First-principles data

formula & space group & system & functional & energy to exchange two nearby atoms [eV] \\
\hline
AgMg2AlS4 & No. 121 & interchange of one Ag atom and one Mg atom, charge: 0 & r²SCAN & 0.53 \\
Sb2TeSe2 & R3m & Sb and Te on each other's sites, charge: 0 & r2SCAN+rVV10 & 0.97 \\
InSiTe & No. 166 & interchange of one In atom and one Si atom, charge: 0 & r2SCAN+rVV10 & 0.27 \\
Y6TaO12 & No. 148 & interchange of one Ta atom and one Y atom, charge: 0 & r²SCAN & 1.17 \\
Cr2As & No. 129 & interchange of one As atom and one Cr atom, charge: 0 & r²SCAN & 3.04 \\
Tm3FeSi3 & No. 12 & interchange of one Fe atom and one Si atom, charge: 0 & r²SCAN & 1.79 \\
V3Co & No. 223 & interchange of one Co atom and one V atom, charge: 0 & r²SCAN & 1.11 \\
CaGaN & No. 129 & interchange of one Ca atom and one Ga atom, charge: 0 & r²SCAN & 2.94 \\